Computed values

Within DFT-r2SCAN, BN2Na3 [P21/c] is found to have a crystal density of 2.19 g cm⁻³, an energy relative to competing phases of -150 meV atom⁻¹ and a cohesion energy of 3.81 eV per atom. In experiments on it, the density is 2.15 g/cm³ (monoclinic, X-ray density from lattice parameters). Within DFT-r2SCAN, AsMnPt [F-43m] is found to have a crystal density of 10.04 g cm⁻³, a cohesion energy of 4.43 eV per atom and a DOS at the Fermi level of 0.29 per eV per atom. As2PtRb2 [Cmcm] was studied in DFT-r2SCAN, where its crystal density equals 5.54 g cm⁻³ and its cohesion energy equals 3.20 eV per atom. Within r²SCAN+D4, (C2H6O)(Cl2) [Cm] is found to have a crystal density of 1.46 g cm⁻³ and an energy relative to competing phases of 304 meV atom⁻¹. Heusler Ru2SnZr was studied in DFT-r2SCAN, where its crystal density equals 10.28 g cm⁻³, its cohesion energy equals 6.04 eV per atom and its DOS at the Fermi level equals 0.02 per eV per atom. NpRu2Ge2 [I4/mmm] was studied in DFT-r2SCAN, where its crystal density equals 10.84 g cm⁻³, its energy relative to competing phases equals -62 meV atom⁻¹, its cohesion energy equals 5.55 eV per atom and its DOS at the Fermi level equals 0.44 per eV per atom. Mg2MnMoO6 [R3] was studied in DFT-r2SCAN, where its crystal density equals 4.58 g cm⁻³ and its cohesion energy equals 5.36 eV per atom. Ra4Ba2Au3As3 [I4/mmm] was studied in r²SCAN+rVV10, where its crystal density equals 8.46 g cm⁻³, its energy relative to competing phases equals 13 meV atom⁻¹ and its cohesion energy equals 3.70 eV per atom.